DFT results

At the r2SCAN+D3(BJ) level, BPS₄ in #23 shows a cell volume (12 atoms) of 258.6 Å³ and a volume per atom of 21.55 Å³.

At the vdW-DF2 level, SrYAlGa₃ in #160 shows a cell volume (hexagonal axes) of 417.7 Å³, a number of atoms in the cell of 18 and a volume per atom of 23.21 Å³.

According to DFT-r2SCAN, A-type Pr₂O₃ has a cell volume of 79.60 Å³ and a number of atoms in the cell of 5.

At the PET-OMat-S (machine-learned potential) level, FePd2Au in R-3m shows a cell volume (hexagonal axes, 12 atoms) of 183.9 Å³.